DFT results

r2SCAN run on Ho3Os4Ge13 [Pm-3n] finished: formation energy per atom = -0.33 eV/atom
r2SCAN run on Sc6PdBi2 [P-62m] finished: ħω_p = 2.19 eV, √⟨v_F²⟩ = 2.48 ×10⁵ m/s, resistivity–mean free path product (ρλ) = 26.7 ×10⁻¹⁶ Ω m², smallest principal plasma frequency = 1.49 eV, Drude plasma energy (maximum over directions) = 3.16 eV, ρλ product along the best axis = 13.6 ×10⁻¹⁶ Ω m²